compound, symmetry, method, result
As3CuGe2, "Imm2, No. 44", r²SCAN, resistivity–mean free path product along the worst axis 281 ×10⁻¹⁶ Ω m²
CaMnIn5, P4/mmm, r²SCAN, resistivity–mean free path product along the worst axis 19.0 ×10⁻¹⁶ Ω m²; transport spin polarization Pt 11 %
intermetallic La5CoAu2, "Pbam, No. 55", r²SCAN, resistivity–mean free path product along the worst axis 32.6 ×10⁻¹⁶ Ω m²
Bi2Ge2PdPt7, "I4/mmm, No. 139", r²SCAN, resistivity–mean free path product along the worst axis 53.4 ×10⁻¹⁶ Ω m²